DFT results

Cu<sub>2</sub>OSe (space group I-42d, #122) by PBEsol+DMFT => electronic specific heat coefficient 3.520 mJ/(mol K²)
Hf-Rh-Au-Al compound Hf<sub>3</sub>RhAu<sub>2</sub>Al<sub>3</sub> (space group P-62m, #189) by PBEsol+DMFT => electronic specific heat coefficient 8.919 mJ/(mol K²)
Ni-Cu compound NiCu (space group I4<sub>1</sub>/amd, #141), (001) surface plane, t<sub>film</sub> = 8.7 Å by PBEsol+DMFT => electronic specific heat coefficient 39.08 mJ/(mol K²)
TiNi3 (space group I4/mmm) by PBEsol+DMFT => electronic specific heat coefficient 8.244 mJ/(mol K²)
Hf-Zr-Co-Zn compound HfZrCo<sub>2</sub>Zn (space group Imm2, #44) by PBEsol+DMFT => electronic specific heat coefficient 11.800 mJ/(mol K²)
Mo-Ag-Ni-Al compound Mo<sub>2</sub>Ag<sub>2</sub>NiAl<sub>3</sub> (space group P4mm, #99) by PBEsol+DMFT => electronic specific heat coefficient 31.416 mJ/(mol K²)
LuCu<sub>7</sub>O<sub>12</sub> (lutetium copper oxide) (space group Im-3, #204) by PBEsol+DMFT => electronic specific heat coefficient 26.74 mJ/(mol K²)
Ni-Co-Al compound NiCo<sub>5</sub>Al<sub>4</sub> (space group P4/mmm, #123), at 5 GPa by PBEsol+DMFT => electronic specific heat coefficient 45.27 mJ/(mol K²)
Pt5Ni4Cu (space group P4/mmm) by PBEsol+DMFT => electronic specific heat coefficient 64.64 mJ/(mol K²)
Co<sub>2</sub>S (cobalt sulfide) (space group Cmcm, #63) by PBEsol+DMFT => electronic specific heat coefficient 8.052 mJ/(mol K²)
Ta3Co2Cu (space group P-3m1) by PBEsol+DMFT => electronic specific heat coefficient 11.754 mJ/(mol K²)
Co-Ga-Al compound Co<sub>3</sub>Ga<sub>2</sub>Al<sub>2</sub> (space group R-3m, #166), (0001) surface plane, t<sub>film</sub> = 12.8 Å by PBEsol+DMFT => electronic specific heat coefficient 19.642 mJ/(mol K²)